Task: estimate the PBEsol, quasi-harmonic to first order, at constant pressure, with the electrons' part, if any result for Zn2Hf5O11F2 [P1].
Answer: isobaric heat capacity Cp at 300 K (PBEsol) 400 J/(mol K)